Simulation summary

With r2SCANh, we obtain for TiBe12 (I4/mmm) a cell volume V (Z = 2) of 221.8 Å³ and a volume per atom of 8.530 Å³.
Calculations on BaYCu2Sn2 (P-3m1) with vdW-DF-cx yield a cell volume V of 148.6 Å³ and a number of formula units Z of 1.